DFT results

Q: What does DFT (r2SCAN) give for the (100) surface of Y2Au6Cd [Immm]?
A: The work function is 4.1 eV.

Task: estimate the r2SCAN+rVV10 with HSE06 band edges result for P(In) in In2Sr3P4 [Pnnm, No. 58] (remark: further charges may be stable).
Answer: zero phonon line (hole capture at charge -2) 1.07 eV, relaxation energy (hole capture at charge -2) 0.39 eV, mean phonon energy (hole capture at charge -2) 22 meV, classical barrier to nonradiative capture (hole capture at charge -2) 0.30 eV, emission peak if radiative (hole capture at charge -2) 0.68 eV and emission width at 300 K (hole capture at charge -2) 0.34 eV

Task: estimate the r2SCAN+rVV10 with HSE06 band edges result for the indium antimonide (110) (F-43m)/tetraindium tritelluride (010) (Pnnm) interface.
Answer: valence offset (film less substrate) 0.284 eV

Q: What does DFT-PBEsol give for B3N2As [P3m1] (at 4 GPa)?
A: The calculated band gap is 0.0 eV.

Q: What does DFT (r2SCAN) give for non-crystalline Se83Ge9S8 (remark: a learned potential made the glass)?
A: The static dielectric constant is 7.217.

Task: estimate the DFT (r2SCAN) result for ZnPdTi [I4mm, No. 107].
Answer: Neel temperature 165 K, mean field temperature 203 K, Curie Weiss temperature 130 K, magnon bandwidth 258 meV and fastest magnon speed 30 km/s

Q: What does DD-PBE0 give for LuTl2InCl6 [R3] (on the lattice of ScTl2InCl6)?
A: The calculated smallest direct gap is 4.769 eV.

Q: What does DFT (r2SCAN) give for RhW2Ti2 [I4/mmm, No. 139]?
A: The states at the Fermi level is 0.37 per eV per atom.

Q: What does r2SCAN+U+rVV10 shifted to the HSE06 gap give for MnNa2Cl6 [R-3, No. 148]?
A: The refractive index at long wavelengths is 2.06, the electronic permittivity is 4.26, the refractive index at 589 nm is 2.44, the birefringence at long wavelengths is 0.019, the birefringence at 589 nm is 0.088 and the onset of direct absorption at 1 per μm is 2.28 eV.

Task: estimate the DFT (r2SCAN) result for AgNiSc3 [Fmmm, No. 69].
Answer: interband ε2 (3 eV) 11 and interband ε2 (5 eV) 6.3

Q: What does rVV10 give for Sn2ZrS2Se4 [P3m1, No. 156]?
A: The lowest optical phonon at the zone centre (negative if imaginary) is 19.81 cm⁻¹.

Task: estimate the DFT (r2SCAN) result for CuGdCaSe2S [Cmcm, No. 63].
Answer: Curie Weiss temperature -1.7 K

Q: What does DFT (r2SCAN) give for AlZn3Ca4 [R-3m, No. 166]?
A: The mean Bader basin volume (Ca) is 15.4 Å³, the mean Bader basin volume (Zn) is 33.1 Å³ and the mean Bader basin volume (Al) is 37.5 Å³.

Q: What does AM05 give for BiGaMg2O6 [R3, No. 146]?
A: The calculated band gap is 1.4 eV.

Q: What does DFT (r2SCAN) give for Bi3Zr13 [Amm2, No. 38]?
A: The formation energy is -0.2 eV/atom.

Task: estimate the DFT (r2SCAN) result for a dilute B solute on Ge's site in Ta3Ge [I-4] (remark: with a chemical potential of -1.24 eV for the replaced atom).
Answer: heat of solution from its element -1.18 eV